DFT results

Ti₂NiGa (space group P4/mmm, tetragonal)
functional: r2SCAN
mean Bader charge (Ti): 1.12 e
mean Bader charge (Ni): -1.28 e
mean Bader charge (Ga): -0.97 e

ScTiB₄ (space group P6/mmm, hexagonal)
functional: r²SCAN+rVV10
density: 4.09 g/cm³
energy above competing phases: 2 meV/atom
cohesive energy: 6.75 eV/atom
states at Fermi level: 0.24 per eV per atom

Ba₂OF₂ (space group Ibam, orthorhombic)
functional: r2SCAN
gap slope with pressure: 185 meV/GPa
calculated gap slope with log volume: -5.53 eV
calculated least direct gap slope with log volume: -5.47 eV
hydrostatic bulk modulus: 29.9 GPa

ReSbO₆ (space group P2₁/m, monoclinic)
functional: r2SCAN
shear modulus: 95 GPa
Young's modulus: 200 GPa

MgCuF₄ (space group P2₁/c, monoclinic), fixed MgAgF₄ cell
functional: r2SCAN
lowest optical phonon at the zone centre (negative if imaginary): 93.97 cm⁻¹

InAl₂P₃ (space group Cc, monoclinic), (101) slab, P-terminated, with InAl₂P beneath
functional: r2SCAN
mean surface energy: 0.92 J/m²
empty surface states below conduction bottom: 0.37 eV
mean tensile surface stress averaged over directions: 0.5 N/m

SrCu₂Ag₃ (space group R3m, rhombohedral)
functional: HSE06
volume: 19.9 Å³/atom

Nb3MoRu2, (010) film, about 13 Å thick ({110} on the underlying cubic axes), with Ir for the outermost Ru
functional: HSE06
density of states within about 0.2 eV of the Fermi level: 0.370 states/eV per atom

SrBiO₃ (space group C2/c, monoclinic)
functional: r2SCAN
remark: without LO-TO splitting
highest zone-center phonon frequency: 571 cm-1

RbK₃Na₂Bi₂ (space group P3m1, trigonal)
functional: HSE06
calculated band gap: 0.41 eV

Na₂Mn₃PuS₆ (space group C2/m, monoclinic)
functional: r2SCAN
net magnetic moment: 0.00 μB/atom

Y2BeAlBO7 (space group P21)
functional: r2SCAN
electrons per atom (filled shells, Y 4d): 1.1
band centre from the valence band top (filled shells, Y 4d): -2.27 eV
electrons per atom (filled shells, Al 3p): 0.7
band centre from the valence band top (filled shells, Al 3p): -3.27 eV
electrons per atom (filled shells, B 2p): 1.0
band centre from the valence band top (filled shells, B 2p): -4.67 eV

PbO₂ (space group I4₁/amd, tetragonal)
functional: HSE06
energy relative to the Pnnm structure: 55.30 meV/atom

ZrSn₂S₃Se₃ (space group P3m1, trigonal), -0.5% isotropic strain within the (0001) plane
functional: rVV10
calculated smallest direct gap: 0.709 eV

Na2BiSnCl8 (space group P2/m)
functional: r²SCAN+rVV10 shifted to the HSE06 gap
calculated onset above band gap: 0.05 eV
onset of direct absorption at 10 per μm: 1.06 eV
direct absorption at 589 nm: 0.00 per μm
efficiency of an ideal solar cell 0.5 μm thick by direct absorption: 7.9 %

bixbyite In₂O₃, O-site C, growth conditions giving the lowest defect formation energy
functional: r²SCAN with HSE06 band edges
formation energy with Fermi level at valence band top (charge +4): -4.34 eV